Computed values

RaSr₂F₆ [I4/mmm] by r²SCAN → mean Bader basin volume (Ra) 27.2 Å³, mean Bader basin volume (Sr) 16.9 Å³, mean Bader basin volume (F) 16.2 Å³
TaNi₄Pd [F4̄3m] by r²SCAN → mean Bader basin volume (Ta) 13.0 Å³, mean Bader basin volume (Ni) 10.9 Å³, mean Bader basin volume (Pd) 15.7 Å³
Cs₂LiGdCl₆ elpasolite by r2SCAN+rVV10 → mean Bader basin volume (Cs) 36.6 Å³, mean Bader basin volume (Li) 3.7 Å³, mean Bader basin volume (Gd) 15.8 Å³, mean Bader basin volume (Cl) 31.9 Å³
Co₂Te₃ [R3̄c] by r²SCAN → mean Bader basin volume (Co) 12.3 Å³, mean Bader basin volume (Te) 26.8 Å³
Sr₇CaPt₂O₁₂ [R32] by r²SCAN → mean Bader basin volume (Sr) 16.4 Å³, mean Bader basin volume (Ca) 11.9 Å³, mean Bader basin volume (Pt) 12.2 Å³, mean Bader basin volume (O) 14.1 Å³
Ba₃Ca₂Bi₄ [C2/m] by r2SCAN+rVV10 → mean Bader basin volume (Ba) 31.9 Å³, mean Bader basin volume (Ca) 16.8 Å³, mean Bader basin volume (Bi) 57.6 Å³
Dy₂SiO₄Se [Pbcm] by r²SCAN → mean Bader basin volume (Dy) 13.8 Å³, mean Bader basin volume (Si) 2.7 Å³, mean Bader basin volume (O) 12.9 Å³, mean Bader basin volume (Se) 29.7 Å³
Cs₂AcPu₃O₁₂ [C2/m] by r2SCAN+U → mean Bader basin volume (Cs) 35.9 Å³, mean Bader basin volume (Ac) 21.4 Å³, mean Bader basin volume (Pu) 13.9 Å³, mean Bader basin volume (O) 15.4 Å³
Sc₂Ni₂Zn₃ [C2/m] by r²SCAN → mean Bader basin volume (Sc) 11.4 Å³, mean Bader basin volume (Ni) 17.1 Å³, mean Bader basin volume (Zn) 16.2 Å³
K₃In₅Se₈ [P422] by r2SCAN+rVV10 → mean Bader basin volume (K) 20.1 Å³, mean Bader basin volume (In) 21.2 Å³, mean Bader basin volume (Se) 34.6 Å³
Cs2SnAs2S6 [P-3m1] by r2SCAN+rVV10 → mean Bader basin volume (Cs) 35.9 Å³, mean Bader basin volume (Sn) 15.2 Å³, mean Bader basin volume (As) 20.8 Å³, mean Bader basin volume (S) 29.7 Å³
C₁₂H₁₈ [P1̄] by r2SCAN+rVV10 → mean Bader basin volume (C) 9.4 Å³, mean Bader basin volume (H) 6.3 Å³
YCo₃Si₂ [P6/mmm] by r²SCAN → mean Bader basin volume (Y) 14.0 Å³, mean Bader basin volume (Co) 13.7 Å³, mean Bader basin volume (Si) 12.4 Å³
Ba₆Ti₅OS₁₅ [C222₁] by r²SCAN → mean Bader basin volume (Ba) 26.1 Å³, mean Bader basin volume (Ti) 8.7 Å³, mean Bader basin volume (O) 14.7 Å³, mean Bader basin volume (S) 28.0 Å³
Sr3Os2O9 [R-3m] by r²SCAN → mean Bader basin volume (Sr) 15.6 Å³, mean Bader basin volume (Os) 9.8 Å³, mean Bader basin volume (O) 12.1 Å³
CsSr₂Cl₅ [Immm] by r2SCAN+rVV10 → mean Bader basin volume (Cs) 38.6 Å³, mean Bader basin volume (Sr) 18.4 Å³, mean Bader basin volume (Cl) 33.7 Å³